compound, symmetry, system, method, result
YRhP, P-62m, -, PET-OMat-S (machine-learned potential), mean atomic volume 17.2 Å3/atom
tetragonal Hf5Te4, "I4/m, no. 87", "La at the Hf position (13-fold site), 6.67% La substitution", HSE06, DOS near EF (about ±0.4 eV) 0.471 states/eV per atom